Simulation summary

Compound & Space group & Method & Energy separation ΔE to the next valence band [eV] \\
\hline
ZnF$_2$·2H$_2$O & C2/m & r2SCAN+rVV10 & 0.08 \\
Na$_3$ScAs$_2$Se$_6$ & C2/m & DFT-r2SCAN & 0.42 \\